Boltzmann transport with scattering in proportion to the density of states (r2SCAN's bands fitted to HSE06's, with spin-orbit coupling) run on CuBO₂ delafossite, temperature: 600, bands: hse06, doping: 21 finished: Seebeck coefficient α with DOS-proportional scattering at an n-type doping level of 10²¹ cm⁻³ and 600 K = -60 μV/K, Seebeck coefficient α with DOS-proportional scattering at a p-type doping level of 10²¹ cm⁻³ and 600 K = 220 μV/K